emplectite BiCuS2(001)/tetragonal BaTiO3(100) was studied in r²SCAN+rVV10, where its work per unit area to separate the interface into two free surfaces equals 0.569 J m-2, its d_min (film–substrate) equals 1.93 angstrom and its potential step due to the interface dipole equals 2.17 eV. Within r²SCAN+rVV10, antifluorite K2S(110)/brownmillerite Ca2Al2O5(010) is found to have a work per unit area to separate the interface into two free surfaces of 1.17 J m-2, a d_min (film–substrate) of 2.38 angstrom and a potential step due to the interface dipole of -1.79 eV. Within r²SCAN+rVV10, tetragonal MoB(001)/zinc-blende BN(100) (remark: this method failed a lab check: work of separation) is found to have a work per unit area to separate the interface into two free surfaces of 3.49 J m-2. P63/mmc PtSb(10-11) on Fm-3m Cu(111) was studied in r²SCAN+rVV10, where its work per unit area to separate the interface into two free surfaces equals 2.40 J m-2, its d_min (film–substrate) equals 2.41 angstrom and its contact potential difference equals 0.0789 eV. Within r²SCAN+rVV10, tetragonal NbPd3(112)/orthorhombic AlInN2(010) [wurtzite (10-10)] (remark: this method failed a lab check: work of separation) is found to have a work per unit area to separate the interface into two free surfaces of 3.32 J m-2. Within r²SCAN+rVV10, face-centered cubic Au(110)/tetragonal Nd2O2Te(103) (remark: this method failed a lab check: work of separation) is found to have a work per unit area to separate the interface into two free surfaces of 1.24 J m-2. antifluorite Ir2P(111)/hexagonal InN(10-10) was studied in r²SCAN+rVV10 (remark: this method failed a lab check: work of separation), where its work per unit area to separate the interface into two free surfaces equals 2.40 J m-2. Pm-3m RbMnF3(110) on Pnma CaZrO3(001) was studied in r²SCAN+rVV10, where its work per unit area to separate the interface into two free surfaces equals 1.92 J m-2, its d_min (film–substrate) equals 2.04 angstrom and its potential step due to the interface dipole equals 0.53 eV. Within r²SCAN+rVV10, tetragonal YSi2(001)/hexagonal Zr(0001) is found to have a work per unit area to separate the interface into two free surfaces of 3.65 J m-2, a d_min (film–substrate) of 2.61 angstrom and a contact potential difference of 0.15 eV. P21/c Ca3WO6(001) on Fm-3m GeTe(110) was studied in r²SCAN+rVV10, where its work per unit area to separate the interface into two free surfaces equals 0.88 J m-2, its d_min (film–substrate) equals 1.89 angstrom and its potential step due to the interface dipole equals -2.44 eV. P-3m1 ZrS2(0001) on Pnnm OsSb2(110) was studied in r²SCAN+rVV10, where its work per unit area to separate the interface into two free surfaces equals 0.39 J m-2, its d_min (film–substrate) equals 2.85 angstrom and its potential step due to the interface dipole equals 1.23 eV. TiAl3-type NbGa3(101)/face-centered cubic Au(111) was studied in r²SCAN+rVV10, where its work per unit area to separate the interface into two free surfaces equals 2.75 J m-2, its d_min (film–substrate) equals 2.47 angstrom and its contact potential difference equals -0.734 eV. hexagonal Tm(10-10)/cubic ZnS(100) was studied in r²SCAN+rVV10 (remark: this method failed a lab check: work of separation), where its work per unit area to separate the interface into two free surfaces equals 2.85 J m-2. Within r²SCAN+rVV10, orthorhombic Ba2ZnBi2(010)/triclinic HfZrO4(001) [baddeleyite (001)] is found to have a work per unit area to separate the interface into two free surfaces of 1.03 J m-2, a d_min (film–substrate) of 2.67 angstrom and a potential step due to the interface dipole of -1.11 eV. P21/c Ba2Bi2O5(100) on P-3m1 Sm2O2S(01-11) was studied in r²SCAN+rVV10, where its work per unit area to separate the interface into two free surfaces equals 0.633 J m-2, its d_min (film–substrate) equals 2.34 angstrom and its potential step due to the interface dipole equals -0.564 eV. orthorhombic Ag3Sn(100)/orthorhombic KCuO2(110) was studied in r²SCAN+rVV10 (remark: this method failed a lab check: work of separation), where its work per unit area to separate the interface into two free surfaces equals 0.479 J m-2. Within r²SCAN+rVV10, Bi(0001)/AlF3(01−12) (remark: this method failed a lab check: a work of adhesion's change between two substrates) is found to have a reversible work per unit area to separate the interface into two free surfaces of 0.230 J m-2, a work of adhesion (capped at twice the metal surface energy) of 0.231 J m-2 and an angle of contact of 105 degrees. Within r²SCAN+rVV10, cubic YZn(110)/zircon-type ThSiO4(110) (remark: this method failed a lab check: work of separation) is found to have a work per unit area to separate the interface into two free surfaces of 1.52 J m-2. Within r²SCAN+rVV10, Fd-3m LiZn(100) on I41/a HfGeO4(001) (remark: this method failed a lab check: work of separation) is found to have a work per unit area to separate the interface into two free surfaces of 1.14 J m-2. Within r²SCAN+rVV10, tetragonal BaO2(001)/cubic Cs2PbCl6(100) is found to have a work per unit area to separate the interface into two free surfaces of 0.21 J m-2, a d_min (film–substrate) of 3.10 angstrom and a potential step due to the interface dipole of 0.04 eV. cubic SiGe(110)/cubic CuCl(110) was studied in r²SCAN+rVV10, where its reversible work per unit area to separate the interface into two free surfaces equals 1.10 J m-2, its closest approach of atoms across the junction equals 2.27 angstrom and its interface dipole barrier equals 0.49 eV. cubic SrZrO3(110)/monoclinic Cu2SiS3(010) was studied in r²SCAN+rVV10, where its work per unit area to separate the interface into two free surfaces equals 1.56 J m-2, its d_min (film–substrate) equals 1.63 angstrom and its potential step due to the interface dipole equals -1.59 eV. Within r²SCAN+rVV10, tetragonal Hf3Si2(100)/tetragonal CuAlS2(101) (remark: this method failed a lab check: work of separation) is found to have a work per unit area to separate the interface into two free surfaces of 2.33 J m-2. Cd(0001) on Li2CO3(001) (zabuyelite structure) was studied in r²SCAN+rVV10 (remark: this method failed a lab check: a work of adhesion's change between two substrates), where its reversible work per unit area to separate the interface into two free surfaces equals 0.330 J m-2, its work of adhesion (capped at twice the metal surface energy) equals 0.328 J m-2 and its angle of contact equals 107 degrees.